[r2SCAN-L] intermetallic Fe2CoAl2Ga2 (space group Fmmm), biaxial ε_∥ = -4.5%, (001) plane: density of states within about 0.2 eV of the Fermi energy = 0.426 states/eV per atom
[r2SCAN, against HSE06's band edges] La2MgO4 (lanthanum magnesium oxide) (space group Cmce), strontium incorporated on the lanthanum sublattice (Sr_La): acceptor ionization energy ΔE_A from the valence band edge = 0.75 eV, distance of the deepest charge transition level from the closer band edge = 0.75 eV
[r2SCAN with hybrid band edges] 4H-SiC with an amorphous B0.6Si0.4O1.46N0.16 overlayer (remark: a learned potential made the glass): hole tunneling barrier = 2.552 eV
[r2SCAN with spin–orbit coupling] C8H24Cl4N2Pb (space group Cmc2_1): VB spin splitting = 8 meV, α (VB spin splitting) = 0.23 eV Å, energy separation of the spin-split conduction bands = 170 meV, conduction-band spin-splitting coefficient α = 1.3 eV Å
[r²SCAN] CaCuP (space group I41md): number of electrons in occupied 3d states per Cu atom = 9.8, occupied Cu 3d band center relative to the Fermi level = -3.44 eV, number of electrons in occupied 3p states per P atom = 4.7, occupied P 3p band center relative to the Fermi level = -3.12 eV
[r2SCAN with spin–orbit coupling] PbAl2Se2S2 (space group Cccm): VB spin splitting = 0.00 meV, α (VB spin splitting) = 0.00 eV Å, energy separation of the spin-split conduction bands = 0.00 meV, conduction-band spin-splitting coefficient α = 0.00 eV Å
[HSE] Zn2MgS2Te (space group Imm2), lithium incorporated on the magnesium sublattice (Li_Mg), 1 out of 5: theoretical maximum bandgap in the neighbourhood of the Fermi energy = 1.615 eV, theoretical E_gap (HOMO-LUMO) = 0.000 eV
[r2SCAN and r2SCAN+rVV10] Cs3Mg2Cl7 (cesium magnesium chloride) (space group I4/mmm): highest polar LO phonon frequency = 312 cm^-1
[r²SCAN] RaNb2O6 (space group P21/c): highest phonon frequency ω_max = 884 cm^-1, highest zone-centre LO frequency = 843 cm^-1, DOS-weighted average phonon frequency ω_av = 344 cm^-1, T_D derived from the average phonon frequency = 660 K, largest gap in the phonon spectrum = 0 cm^-1, energy of zero-point lattice vibrations = 64.0 meV/atom
[r²SCAN] intermetallic LaPd5Sn2 (space group Immm), Sn-119 Moessbauer spectrometry: isomeric shift of Sn referred to CaSnO3 or SnO2 = 1.80 mm/s, quadrupolar splitting for Sn = 1.99 mm/s, tin electric field gradient (V_zz) = -24.0 ×10²¹ V/m², tin electric field gradient (EFG) asymmetry parameter = 0.10
[r2SCAN+D4] intermetallic Sr2Au3Ga4Bi (space group P-4m2): density of states within about 0.4 eV of the Fermi energy = 0.353 states/eV per atom
[r²SCAN] GaY4CTe (space group Cmcm): perceptual lightness L* = 72, CIELAB a* = 3, b* value = 8, C* (CIELAB color) = 8
[LAK] Ti3C2N (space group Immm): density of states within about 0.2 eV of the Fermi energy = 0.240 states/eV per atom
[r²SCAN] intermetallic FePt12Sn3 (space group P4/mmm): number of electrons in occupied 3d states per Fe atom = 6.3, occupied Fe 3d band center relative to the Fermi level = -4.51 eV, number of electrons in occupied 5d states per Pt atom = 9.0, occupied Pt 5d band center relative to the Fermi level = -3.51 eV, number of electrons in occupied 5s states per Sn atom = 1.4, occupied Sn 5s band center relative to the Fermi level = -8.26 eV
[r²SCAN] intermetallic Zr5TiIn4 (space group P4/mmm): g(E_F) = 0.87 per eV per atom
[r²SCAN] film of crystalline Ti3Ta on amorphous Al2O3, with 4.5 O/nm² at the interface (remark: a learned potential made the glass): workfunction of the detached gate metal = 4.158 eV, work of separation W_sep without relaxation = 3.061 J m⁻²